DFT results

Crystal & Space group & Case & Theory & Frequency at 50% cumulative lattice thermal conductivity [cm-1] & Frequency at 90% cumulative lattice thermal conductivity [cm-1] \\
\hline
α-nickel molybdate & - & absolute temperature 600 K & r2SCAN+U & 66 & 231 \\
Mg$_3$K$_2$Cl$_8$ & C2/m & absolute temperature 300 K & r2SCAN+rVV10 & 41 & 127 \\
half-Heusler CoZrAs & - & absolute temperature 300 K & r2SCAN & 129 & 206 \\
MnLaO$_4$ & I4$_1$/amd & absolute temperature 300 K & r2SCAN+U & 61 & 157 \\
Mg$_6$GeO$_8$ & Fm$\bar{3}$m & absolute temperature 600 K & r2SCAN & 110 & 383 \\
InGeS$_3$ & C2/m & absolute temperature 600 K & r2SCAN+rVV10 & 54 & 168 \\
calcium copper selenite & C2/c & absolute temperature 600 K & r2SCAN & 59 & 210 \\
Cr$_4$GaAuS$_8$ & F$\bar{4}$3m & absolute temperature 600 K & r2SCAN & 80 & 194 \\
SnZn$_2$Te$_4$ & P$\bar{4}$2m & absolute temperature 300 K & r2SCAN+rVV10 & 34 & 64 \\
AuNiF & Pmn2$_1$ & absolute temperature 300 K & r2SCAN & 48 & 169 \\
copper(II) molybdate-III & - & absolute temperature 300 K & r2SCAN & 66 & 256 \\
ordered Hg$_{0.5}$Zn$_{0.5}$Se & Cm & absolute temperature 300 K & r2SCAN+rVV10 & 43 & 98 \\
Ba2Bi2Si4O13 & C2/c & at 600 K & r2SCAN & 40 & 388 \\
AuCuY$_2$O$_4$ & P$\bar{6}$m2 & absolute temperature 600 K & r2SCAN & 50 & 196 \\
MnZn$_4$OS$_4$ & Cm & absolute temperature 300 K & r2SCAN & 47 & 94 \\
LiBa2GaS4 & P21/m & at 300 K & r2SCAN+rVV10 & 42 & 214 \\